First-principles data

r2SCAN+rVV10 run on AgNbBr₃Cl₃ (No. 5) finished: volume of the unit cell (32 atoms) = 915.5 Å³, volume per atom = 28.61 Å³